Simulation summary

r²SCAN gives CuSbOS (space group P4/nmm) a Cu 3d orbital occupancy per atom of 9.8, a VBM-referenced center of mass of the occupied Cu 3d partial DOS of -2.27 eV, a Sb 5s orbital occupancy per atom of 1.8, a VBM-referenced center of mass of the occupied Sb 5s partial DOS of -8.50 eV, a Sb 5p orbital occupancy per atom of 1.6 and a VBM-referenced center of mass of the occupied Sb 5p partial DOS of -5.79 eV.